DFT results

Cu3MnSe4 [P-43m] by r2SCAN → vib. entropy (50 K) 42.4 J/(mol K), vib. entropy (100 K) 112.8 J/(mol K), vib. entropy (200 K) 223.2 J/(mol K), vib. entropy (298 K) 296.8 J/(mol K), vib. entropy (600 K) 432.0 J/(mol K), vib. entropy (1000 K) 533.6 J/(mol K)
Sr<sub>3</sub>Al<sub>3</sub>N<sub>5</sub> [P-1] by r2SCAN → Cv (T = 50 K) 34 J/(mol K), Cv (T = 100 K) 84 J/(mol K), Cv (T = 200 K) 160 J/(mol K), Cv (T = 298 K) 204 J/(mol K), Cv (T = 600 K) 252 J/(mol K), Cv (T = 1000 K) 266 J/(mol K)
Ca<sub>7</sub>Pb<sub>6</sub>La<sub>2</sub>Ge<sub>6</sub>Si<sub>3</sub>O<sub>34</sub> [P-6] by r2SCAN, harmonic → band-edge frequency ratio f<sub>upper</sub>/f<sub>lower</sub> of the first phononic bandgap calculated with r2SCAN (1 if no gap exists) 1.03, ZPVE (r²SCAN) 65.9 meV/atom, r2SCAN vibrational entropy at 298 K 1317 J/(mol K)
ScPb<sub>2</sub>NbO<sub>6</sub> [Amm2] by PBEsol → lowest ω<sub>opt</sub>(Γ) (< 0 if imaginary) 45.73 1/cm, ⟨ε<sub>∞</sub>⟩ 6.303, coefficient of linear expansion at 300 K averaged over the three principal axes 1.483 10⁻⁶/K, thermodynamic Grüneisen parameter γ<sub>th</sub> at 300 K 0.191, heat capacity at constant pressure (300 K) 205.0 J/(mol K), S_298.15 263.3 J/(mol K)
Au6Zn2Sn [C2/m] by r2SCAN → energy above the convex hull 73 meV/atom, cohesive energy per atom 3.05 eV per atom, electronic density of states at the Fermi level N(E<sub>F</sub>) 0.29 per eV per atom, bare Sommerfeld coefficient 6.21 mJ/(mol K²), D<sub>calc</sub> 14.48 g/cm3, formation energy E<sub>f</sub> calculated with spin–orbit coupling (SOC) -0.083 eV per atom
YNi<sub>2</sub>Ge [P6<sub>3</sub>/mmc] by r2SCAN → energy above the convex hull 54 meV/atom, cohesive energy per atom 4.93 eV per atom, electronic density of states at the Fermi level N(E<sub>F</sub>) 0.58 per eV per atom, bare Sommerfeld coefficient 5.52 mJ/(mol K²), D<sub>calc</sub> 7.15 g/cm3
rock-salt CdS [Fm-3m] by r2SCAN → vib. entropy (50 K) 10.4 J/(mol K), vib. entropy (100 K) 29.4 J/(mol K), vib. entropy (200 K) 57.8 J/(mol K), vib. entropy (298 K) 76.4 J/(mol K), vib. entropy (600 K) 110.4 J/(mol K), vib. entropy (1000 K) 135.6 J/(mol K); vs measured: CdS (wurtzite, P63mc): standard entropy = 71 J/(mol K) (298 K)
Ba3ZnIrO6 [C2/c, #15] by r2SCAN → vib. entropy (50 K) 33 J/(mol K), vib. entropy (100 K) 98 J/(mol K), vib. entropy (200 K) 213 J/(mol K), vib. entropy (298 K) 301 J/(mol K), vib. entropy (600 K) 476 J/(mol K), vib. entropy (1000 K) 613 J/(mol K)
Y<sub>4</sub>Pd<sub>3</sub>Pt [Pmm2] by r2SCAN → energy above the convex hull 2 meV/atom, cohesive energy per atom 5.34 eV per atom, electronic density of states at the Fermi level N(E<sub>F</sub>) 0.66 per eV per atom, bare Sommerfeld coefficient 12.40 mJ/(mol K²), D<sub>calc</sub> 8.11 g/cm3, formation energy E<sub>f</sub> calculated with spin–orbit coupling (SOC) -1.023 eV per atom
non-crystalline 54.3HfO<sub>2</sub>–30.9ZrO<sub>2</sub>–6.4Lu<sub>2</sub>O<sub>3</sub>–8.5TiO<sub>2</sub> (mol%) by r2SCAN+rVV10 (remark: a learned potential made the glass) → vibrational entropy (300 K) 2.38 k_B per atom, zero-point energy per atom 67.7 meV/atom
WTiNb2O8 [Cm, #8] by PBEsol+DMFT → electronic specific heat coefficient 8.53 mJ/(mol K²)
Cs2WO4 [Pnma] by r2SCAN → vib. entropy (50 K) 62.3 J/(mol K), vib. entropy (100 K) 123.9 J/(mol K), vib. entropy (200 K) 203.7 J/(mol K), vib. entropy (298 K) 258.3 J/(mol K), vib. entropy (600 K) 365.4 J/(mol K), vib. entropy (1000 K) 450.8 J/(mol K)
Hf<sub>3</sub>Tc<sub>2</sub>In [P4/mmm] by r2SCAN → energy above the convex hull 0.0 meV/atom, cohesive energy per atom 6.17 eV per atom, electronic density of states at the Fermi level N(E<sub>F</sub>) 0.45 per eV per atom, bare Sommerfeld coefficient 6.42 mJ/(mol K²), D<sub>calc</sub> 12.49 g/cm3, formation energy E<sub>f</sub> calculated with spin–orbit coupling (SOC) -0.512 eV per atom
Ta<sub>3</sub>Pd [Cmmm] by PET-OMAD-S (machine-learned potential) → lowest ω<sub>opt</sub>(Γ) (< 0 if imaginary) 54.84 1/cm, coefficient of linear expansion at 300 K averaged over the three principal axes 7.913 10⁻⁶/K, thermodynamic Grüneisen parameter γ<sub>th</sub> at 300 K 1.947, heat capacity at constant pressure (300 K) 97.80 J/(mol K), S_298.15 156.96 J/(mol K)
VW [Pm-3m], 1:1 superlattice by PBEsol+DMFT → electronic specific heat coefficient 4.654 mJ/(mol K²)
CoNi<sub>3</sub>Si<sub>8</sub> [Pm-3m] by r2SCAN → vib. entropy (50 K) 7 J/(mol K), vib. entropy (100 K) 41 J/(mol K), vib. entropy (200 K) 144 J/(mol K), vib. entropy (298 K) 235 J/(mol K), vib. entropy (600 K) 425 J/(mol K), vib. entropy (1000 K) 572 J/(mol K)
Sc<sub>2</sub>OsZn [P4/mmm] by r2SCAN → energy above the convex hull 0.0 meV/atom, cohesive energy per atom 4.91 eV per atom, electronic density of states at the Fermi level N(E<sub>F</sub>) 0.51 per eV per atom, bare Sommerfeld coefficient 4.80 mJ/(mol K²), D<sub>calc</sub> 8.17 g/cm3, formation energy E<sub>f</sub> calculated with spin–orbit coupling (SOC) -0.491 eV per atom
RhAuBi3 [P21/c] by r2SCAN+rVV10 → energy above the convex hull 62 meV/atom, cohesive energy per atom 3.53 eV per atom, electronic density of states at the Fermi level N(E<sub>F</sub>) 0.50 per eV per atom, bare Sommerfeld coefficient 5.85 mJ/(mol K²), D<sub>calc</sub> 12.04 g/cm3, formation energy E<sub>f</sub> calculated with spin–orbit coupling (SOC) -0.037 eV per atom
SrScAu<sub>2</sub> [P4/mmm] by r2SCAN → energy above the convex hull 63 meV/atom, cohesive energy per atom 3.95 eV per atom, electronic density of states at the Fermi level N(E<sub>F</sub>) 0.80 per eV per atom, bare Sommerfeld coefficient 7.52 mJ/(mol K²), D<sub>calc</sub> 9.47 g/cm3, formation energy E<sub>f</sub> calculated with spin–orbit coupling (SOC) -0.807 eV per atom
AuSn [P2<sub>1</sub>/m] by r2SCAN → Cv (T = 50 K) 32.4 J/(mol K), Cv (T = 100 K) 44.2 J/(mol K), Cv (T = 200 K) 48.4 J/(mol K), Cv (T = 298 K) 49.2 J/(mol K), Cv (T = 600 K) 49.8 J/(mol K), Cv (T = 1000 K) 49.8 J/(mol K); vs measured: AuSn (P63/mmc): heat capacity = 12.06 cal/(mol K) (298.15 K)
ZrNi<sub>2</sub>Ga<sub>2</sub> [P4/nmm] by r2SCAN → energy above the convex hull 89 meV/atom, cohesive energy per atom 4.63 eV per atom, electronic density of states at the Fermi level N(E<sub>F</sub>) 0.59 per eV per atom, bare Sommerfeld coefficient 6.90 mJ/(mol K²), D<sub>calc</sub> 7.85 g/cm3
Ti6InGe [Amm2] by r2SCAN → energy above the convex hull 53 meV/atom, cohesive energy per atom 4.59 eV per atom, electronic density of states at the Fermi level N(E<sub>F</sub>) 0.83 per eV per atom, bare Sommerfeld coefficient 15.68 mJ/(mol K²), D<sub>calc</sub> 5.75 g/cm3
Sc<sub>3</sub>SnN [Pm-3m] by r2SCAN, harmonic, at constant volume → isochoric heat capacity at 298 K from r2SCAN harmonic lattice dynamics 109.5 J/(mol K)
Zr8Co3Au [C222] by r2SCAN → energy above the convex hull 74 meV/atom, cohesive energy per atom 5.47 eV per atom, electronic density of states at the Fermi level N(E<sub>F</sub>) 1.13 per eV per atom, bare Sommerfeld coefficient 32.0 mJ/(mol K²), D<sub>calc</sub> 7.95 g/cm3, formation energy E<sub>f</sub> calculated with spin–orbit coupling (SOC) -0.223 eV per atom